DFT results

monoclinic InSc$_{2}$GaN$_{4}$ [P2/m] by PBEsol => unit-cell volume 89.08 Å³, number of formula units Z 1
trigonal MoAlN$_{2}$ [P-3m1] by PET-OMat-S (machine-learned potential) => volume of the conventional unit cell (Z = 1) 37.25 Å³
rhombohedral Ga$_{2}$InLuO$_{6}$ [R3] by PBEsol => unit cell volume (hexagonal axes) 338.8 Å³, number of formula units Z 3
MgPd2Zn [Fm-3m] by r2SCAN+SOC => volume of the conventional unit cell 234.4 Å³, number of formula units Z 4
K2NaVO8 [I-42m] by PBEsol => cell volume V (24 atoms) 316.3 Å³
Y6Zn2In [Immm] by r2SCAN => unit cell volume (36 atoms) 995.0 Å³, volume per atom 27.64 Å³
trigonal V$_{4}$SrRaN$_{8}$ [P-31m] by r2SCAN => unit cell volume 209.3 Å³, number of atoms in the cell 14
CaZnO2 [P3m1] by r2SCAN => unit cell volume (Z = 1) 52.40 Å³
monoclinic Pt$_{2}$RhCo$_{5}$V$_{4}$ [Cm] by optPBE-vdW => cell volume V (Z = 2) 300.3 Å³
rhombohedral InScO$_{3}$ [R3c] by HSE06 => volume of the conventional unit cell (hexagonal axes) 365.1 Å³, number of atoms in the cell 30, volume per atom 12.17 Å³
orthorhombic Nb$_{7}$TaC$_{8}$ [Fmm2] by revTPSS => conventional cell volume (64 atoms) 734.9 Å³
orthorhombic Au$_{2}$U [Cmmm] by PBEsol => unit-cell volume 116.9 Å³, number of formula units Z 2, volume per atom 19.48 Å³